Task: estimate the r2SCAN+U result for KPuP2O8 (space group C2/m).
Answer: volume of the unit cell (Z = 2) 381.4 Å³